DFT results

Compound; Space group; Functional; Remark; Result
NaBaSb; No. 129; DFT (r2SCAN); -; unit cell volume (Z = 2) 213.4 Å³
SiGe7; No. 215; revTPSS; -; "conventional cell volume 171.2 Å³; number of formula units Z 1"
PbSn4SeTe4; No. 107; PET-MAD-S 1.6 (machine-learned potential); -; "volume of the conventional unit cell 644.5 Å³; number of formula units Z 2"
Ru2Co3Si5; P4/mmm; SevenNet-0 (machine-learned potential); -; cell volume (10 atoms) 116.7 Å³
AuCu3-type YIn3; No. 221; DFT-PBEsol; -; "conventional cell volume 95.14 Å³; number of formula units Z 1"
TlSbI4; Cmmm; PET-OMAD-S (machine-learned potential); -; "unit-cell volume (Z = 2) 536.7 Å³; volume per atom 44.73 Å³"
NaAlGe2P4; No. 7; DFT (r2SCAN); -; "conventional cell volume (Z = 2) 351.5 Å³; volume per atom 21.97 Å³"
HfZr2TiO8; No. 111; PET-OMat-S+D3(BJ) (machine-learned potential); -; conventional cell volume (12 atoms) 130.2 Å³
Sc2FeSn4Ge2; No. 139; MACE-MPA-0 (machine-learned potential); -; "conventional cell volume 390.7 Å³; number of formula units Z 2; volume per atom 21.71 Å³"
HfPdSb; No. 189; DFT (LDA); -; cell volume V (9 atoms) 167.5 Å³
SrAg2Au; No. 160; rMS-RPBEl; -; "volume of the conventional unit cell (hexagonal axes) 303.8 Å³; number of atoms in the cell 12"
Ag; Im-3m; EAM (force field); -; "cell volume V 35.34 Å³; number of atoms in the cell 2"
MgCd6Se6Te; No. 160; DFT (r2SCAN); -; "unit cell volume (hexagonal axes, Z = 3) 1236 Å³; volume per atom 29.44 Å³"
MoWRu4Ni4; No. 38; DFT-PBEsol; -; "volume of the unit cell 252.7 Å³; number of atoms in the cell 20"
SrAl2Te4; P4/nbm; DFT (LDA); -; "cell volume V 430.2 Å³; number of formula units Z 2"
Ta3NbC4; No. 42; PET-OMat-S (machine-learned potential); -; "unit cell volume 372.6 Å³; number of atoms in the cell 32; volume per atom 11.64 Å³"
AuAlTe2; I-42d; PBE0; -; "cell volume V 478.2 Å³; number of atoms in the cell 16; volume per atom 29.89 Å³"
Na2HgMnCl6; No. 14; r2SCAN+U; -; "unit cell volume 463.4 Å³; number of atoms in the cell 20"
FeNbTe4; No. 10; rev-vdW-DF2; -; "cell volume V 152.7 Å³; number of atoms in the cell 6"
Ir3Be2Si; P-3m1; DFT (r2SCAN); -; "volume of the unit cell 68.94 Å³; number of formula units Z 1"
Li2TaSbO6; No. 146; MACE-MPA-0 (machine-learned potential); -; volume of the conventional unit cell (hexagonal axes, 30 atoms) 325.2 Å³
Pb2MgWO6; Fm-3m; DFT (r2SCAN); -; unit cell volume (Z = 4) 506.4 Å³
KDyZnSe3; No. 63; r2SCAN+rVV10; -; "cell volume 640.8 Å³; number of formula units Z 4"
Sn (tin); No. 139; DFT-PBEsol; -; "conventional cell volume (8 atoms) 296.0 Å³; volume per atom 37.00 Å³"
RuIrSi4; R-3m; vdW-DF-cx; doubtful: it relaxed to a cell whose proportions differ from the given one's by over 8%; "conventional cell volume (hexagonal axes) 274.4 Å³; number of atoms in the cell 18"
CaGa2S3Se; No. 1; r2SCAN+rVV10; -; cell volume (Z = 1) 164.1 Å³
delta1-molybdenum mononitride; -; DFT (r2SCAN); -; "volume of the conventional unit cell (Z = 1) 20.23 Å³; volume per atom 10.12 Å³"
CsInW2O8; No. 164; WC; -; "unit cell volume 245.5 Å³; number of atoms in the cell 12"
Cu5I2O12; No. 12; r2SCAN+U; -; volume of the conventional unit cell (38 atoms) 468.9 Å³
Nb2Mo; No. 123; DFT-PBEsol; -; unit-cell volume (Z = 2) 100.0 Å³
Zr2CBr2 MXene; -; rev-vdW-DF2; -; "unit-cell volume 99.85 Å³; number of atoms in the cell 5"
Hf3As2; No. 12; SevenNet-l3i5 (machine-learned potential); -; unit-cell volume (20 atoms) 391.2 Å³